DFT results

crystal  space group  theory  remark  result
W3Cu  Pm-3n  DFT-PBEsol  -  cell volume V (8 atoms) 117.7 Å³
Ta3WNi2  Fmm2  DFT-r2SCAN  -  cell volume V 361.5 Å³; number of formula units Z 4
CeTi2Te6  R-3  DFT-r2SCAN  -  cell volume V (hexagonal axes) 872.1 Å³; number of atoms in the cell 27
YO2  C2/m  DFT-r2SCAN  -  cell volume V 154.6 Å³; number of atoms in the cell 12; volume per atom 12.89 Å³
TlCuGaF6  C2  r²SCAN+U  -  cell volume V 289.6 Å³; number of formula units Z 2; volume per atom 16.09 Å³
KTaSe3  P63/mmc  r²SCAN+rVV10  -  cell volume V 270.5 Å³; number of formula units Z 2
body-centered cubic elemental lead  -  PET-OMat-S (machine-learned potential)  -  cell volume V 63.18 Å³; number of atoms in the cell 2; volume per atom 31.59 Å³
SrInB2O6  R-3  MACE-MPA-0 (machine-learned potential)  -  cell volume V (hexagonal axes) 391.5 Å³; number of formula units Z 3; volume per atom 13.05 Å³
TiBe  Pm-3m  DFT-r2SCAN  -  cell volume V (Z = 1) 25.10 Å³
IrSbTe  P213  r²SCAN+D4  -  cell volume V 265.2 Å³; number of atoms in the cell 12; volume per atom 22.10 Å³
Na3MoO3N  Pmn21  DFT-PBE  -  cell volume V 262.1 Å³; number of atoms in the cell 16; volume per atom 16.38 Å³
Al3GaN2As2  Amm2  DFT-r2SCAN  -  cell volume V 253.2 Å³; number of atoms in the cell 16; volume per atom 15.83 Å³
Gd2ZrO5  C2/c  DFT-r2SCAN  -  cell volume V 449.6 Å³; number of atoms in the cell 32
Ca2Ga2O5  Ima2  PET-OMAD-S (machine-learned potential)  -  cell volume V (Z = 4) 433.1 Å³; volume per atom 12.03 Å³
Hf4N  Pm-3m  DFT-PBEsol  -  cell volume V (Z = 1) 88.48 Å³
GeSb2Te4  R-3m  PET-OMat-S (machine-learned potential)  -  cell volume V (hexagonal axes, Z = 3) 629.9 Å³; volume per atom 29.99 Å³
Sn5SiC2  Pm  DFT-PBEsol  -  cell volume V 187.3 Å³; number of formula units Z 1; volume per atom 23.41 Å³
TiCoAl4  Amm2  EAM (force field)  -  cell volume V 189.2 Å³; number of formula units Z 2; volume per atom 15.77 Å³
Y2ScInO  P4/mmm  DFT-r2SCAN  -  cell volume V (5 atoms) 102.1 Å³; volume per atom 20.42 Å³
Cu2IrHg  P4/mmm  DFT-r2SCAN  -  cell volume V 57.03 Å³; number of formula units Z 1
NbMo7  P4/mmm  DFT-r2SCAN  -  cell volume V (Z = 1) 127.3 Å³
Ti3Al  P63/mmc  DFT-PBEsol  -  cell volume V 129.0 Å³; number of formula units Z 2
D022 titanium trialuminide  -  LAK  -  cell volume V 126.6 Å³; number of formula units Z 2; volume per atom 15.83 Å³
RaCu2Cl6  Immm  DFT-r2SCAN  doubtful: it relaxed to a cell whose proportions differ from the given one's by over 8%  cell volume V 454.7 Å³; number of atoms in the cell 18